Computed values

At the r²SCAN level, Mg4 O9 Sb2 [#165] shows a strongest Raman line of 731 cm-1, a strongest Raman line percent of area of 54, a strongest Raman line efficiency of 240 ×10⁻⁹ per cm per sr, a total Raman efficiency of 440 ×10⁻⁹ per cm per sr and a mean electronic permittivity of 3.38. At the r2SCAN+rVV10 level, ZrF4·3H2O [P-1] shows a formation energy of -2.16 eV/atom. Experiment gives ZrF4(H2O)3 (phase not stated) a formation enthalpy of -674.6 kcal/mol (solution calorimetry). At the r²SCAN level, Fe6 Ga1 Ge1 [#123] shows a mean on site force constant (Fe) of 157 N/m, a mean on site force constant (Ga) of 162 N/m and a mean on site force constant (Ge) of 158 N/m. At the AM05 level, Al1 Pd4 [#87] (in the Ni₄Al lattice) shows a density of states within about 0.2 eV of the Fermi level of 0.475 states/eV per atom.